Calculated properties

Task: estimate the r2SCAN result for triclinic Be3 Se2 Te4 Zn3 (P1, #1).
Answer: formation energy -0.6 eV/atom

Task: estimate the HSE06 result for tetragonal potassium tetrafluorobromate (I4/mcm, #140).
Answer: computed least direct gap 5.14 eV and computed band gap with spin-orbit coupling 5.08 eV

Q: What does r2SCAN give for tetragonal Bi1 Sb3 Sc4 Te4 (I4mm, #107)?
A: The lowest optical phonon at the zone centre (negative if imaginary) is 41.16 cm⁻¹.

Q: What does r2SCAN give for orthorhombic Pt2 Rh2 Zr7 (Imm2, #44)?
A: The states at the Fermi level is 0.89 per eV per atom.

Q: What does r2SCAN give for tetragonal Au1 Sn4 Sr2 Zn3 (P-4m2, #115)?
A: The electrons per atom (filled shells, Au 5d) is 9.7, the band centre from the Fermi level (filled shells, Au 5d) is -4.87 eV, the electrons per atom (filled shells, Zn 3d) is 10, the band centre from the Fermi level (filled shells, Zn 3d) is -7.70 eV, the electrons per atom (filled shells, Sn 5s) is 1.7 and the band centre from the Fermi level (filled shells, Sn 5s) is -7.43 eV.

Q: What does r2SCAN give for orthorhombic B1 Sb2 Ti2 Zr4 (Amm2, #38)?
A: The longest distance from Zr to its first shell of neighbours is 3.100 Å.

Task: estimate the r²SCAN + spin-orbit coupling result for valence-band holes in orthorhombic B4 Mg1 Os3 (Cmcm, #63) (remark: The undoped crystal's own electrons and holes change the coefficient by 10 μV/K or more up to 10²¹ per cm³ at 300 K, up to 10²¹ at 600 K and up to 10²¹ at 900 K, and the second set's often at heavier doping and lower temperature too. Those values, of which some even have their sign reversed, hang on the overlap, and on giving electrons and holes the same relaxation time. r2SCAN can close a real gap. HSE06 gives these bands no gap).
Answer: Seebeck coefficient at 900 K (doping 1e+20 per cm³) 0 μV/K

Task: estimate the r²SCAN+rVV10 result for orthorhombic Ga1 In1 Se5 Sr2 (Cmc21, #36).
Answer: electrons per atom (filled shells, In 5s) 1.0, band centre from the valence band top (filled shells, In 5s) -5.55 eV, electrons per atom (filled shells, In 5p) 1.6, electrons per atom (filled shells, Ga 4s) 1.0, band centre from the valence band top (filled shells, Ga 4s) -6.87 eV and electrons per atom (filled shells, Ga 4p) 1.8